{"formula": "Zn2Ca2P3", "sg": "C2/m", "xc": "r²SCAN + spin-orbit coupling", "r2SCAN band gap with spin-orbit coupling [eV]": 0.59}
{"formula": "In4RhCa", "sg": "Pmma", "xc": "DFT (r2SCAN)", "B_0 [GPa]": 68}
{"formula": "amorphous SiO2/largely crystalline HfO2 with a layer of Ba-Y oxide containing 50% Ba and 50% Y at a coverage of 3.6×10¹⁴ cations/cm²", "xc": "DFT (r2SCAN)", "remark": "a learned potential made the glass; this method failed its lab check", "change in threshold voltage [V]": -0.535, "added stack thickness Δt [Å]": 1.430, "energy difference ΔE per cation relative to the parent oxide crystal [eV]": -1.122}
{"formula": "MgScLa6", "sg": "P4/mmm", "xc": "DFT (r2SCAN)", "computed band gap E_g [eV]": 0.00}